First-principles data

CaRh2P2 in I4/mmm was studied in r2SCAN, where its ΔEf equals -1.07 eV atom⁻¹.
Li2CoO3 in Cmc21 was studied in r2SCAN+U, where its ΔEf equals -1.55 eV atom⁻¹.
InKS2 in R-3m, no. 166 was studied in r2SCAN, where its ΔEf equals -1.13 eV atom⁻¹.
Within r2SCAN, RhPt in R-3m, no. 166 is found to have a ΔEf of 0.00 eV atom⁻¹.
Within r2SCANh, KNaI2O6 in R3, no. 146 is found to have a ΔEf of -0.92 eV atom⁻¹.
TaHfSi in Ima2, no. 46 was studied in r2SCAN, where its ΔEf equals -0.68 eV atom⁻¹.
Within PBE0, NiK2As2 in Cmcm, no. 63 is found to have a ΔEf of -0.54 eV atom⁻¹.
Pt3K3Sb2 in R-3m, no. 166 was studied in r2SCAN+rVV10, where its ΔEf equals -0.43 eV atom⁻¹.